Ag3 Pd4 Pt1 (C2/m) | r²SCAN | σ_abs/V for a small spherical nanoparticle in water at λ = 400–700 nm: 20 μm²/μm³ | σ_abs/V for a small spherical nanoparticle in water at λ = 700–1350 nm: 4.4 μm²/μm³
Cu2 Pt8 Sn1 (C2/m) | r²SCAN | DOS at the Fermi level (SOC included): 0.71 per eV per atom
ordered AgInTe1.5S0.5 (C2), substitutional nitrogen impurity at the sulfur site, under the most favorable growth conditions for the defect | r²SCAN+rVV10 with HSE06 band edges | formation energy E_f of the defect with charge 0 for a Fermi level at the top of the valence band: 3.44 eV | formation energy E_f of the defect with charge -1 for a Fermi level at the top of the valence band: 3.48 eV
C18H15ClO4 (P21) | r²SCAN+rVV10 shifted to the HSE06 gap | direct absorption onset at α = 1 μm⁻¹: 3.82 eV | calculated onset–gap separation (E_onset − E_gap): 0.01 eV | direct absorption onset at α = 10 μm⁻¹: 4.67 eV | α at 589 nm (direct transitions only): 0.00 per μm | η_max of an ideal 0.5 μm thick solar cell (direct transitions only): 0.2 %
C4H5FO2 (P21/c) | r²SCAN+rVV10 (remark: without LO-TO splitting) | maximum zone-center phonon frequency (no LO-TO splitting): 3397 cm-1
NbRhSn (F-43m) | r²SCAN | Frohlich constant for electrons: 0.148 | polaron binding energy E_pol (electron): 4.8 meV | electron effective mass including polaronic renormalisation: 0.24 m_e | α_h: 0.206 | polaron binding energy E_p (holes): 6.7 meV | effective mass of the hole polaron: 0.46 m_e
O8 P2 Sc1 Sr1 (C2/m) | r²SCAN | calculated total gap width in the non-metallic spin channel: 5.45 eV
Np3 O12 Pt1 Rb2 (R-3m) | r²SCAN+U | magnetization M: 0.06 μB/atom
Sc2O3(100) (Ia-3) with a Mo2N(001) (I41/amd) overlayer | r²SCAN+rVV10 | closest atomic contact across the interface: 1.96 angstrom | interface dipole: 1.46 eV
Ga2 La8 Sn1 (C2/m) | r²SCAN | partial DOS of La 5d states at E_F per eV and La atom: 0.86 | partial DOS of La 4f states at E_F per eV and La atom: 0.11 | partial DOS of Ga 4s states at E_F per eV and Ga atom: 0.030 | partial DOS of Ga 4p states at E_F per eV and Ga atom: 0.26 | partial DOS of Sn 5s states at E_F per eV and Sn atom: 0.023 | partial DOS of Sn 5p states at E_F per eV and Sn atom: 0.17
F1 Mg1 Mn5 O7 (R3m) | HSE06 | magnitude of the largest Mn magnetic moment within atomic spheres: 4.24 μB | magnitude of the largest O magnetic moment within atomic spheres: 0.21 μB
ordered ScMg2.5Zn0.5 (Amm2) | r²SCAN | Drude plasma energy ħΩ_p: 3.99 eV | root-mean-square Fermi velocity: 4.29 ×10⁵ m/s | ρλ: 14.6 ×10⁻¹⁶ Ω m² | plasma frequency along the direction where it is lowest: 3.64 eV | highest plasma frequency ω_p in any direction: 4.19 eV | ρλ product along the best axis: 13.9 ×10⁻¹⁶ Ω m²
Hf1 P4 Y1 Zr2 (P2/m) | r²SCAN | CIELAB lightness L*: 65 | CIELAB red-green coordinate a*: 2 | b* value: -3 | chroma in the CIE L*a*b* colour space: 4
Ga7 Y2 (P-3m1) | r²SCAN | wavelength of the reflectance dip: 440 nm | reflectivity at the bottom of the spectral dip: 62 %
La2Zr2O5S2 (I4/mmm) | r²SCAN | specific heat at constant volume at 298 K: 0.380 J/(g K)
TiBN2 (Pca21) | r²SCAN | formation energy from the elements: -1.55 eV per atom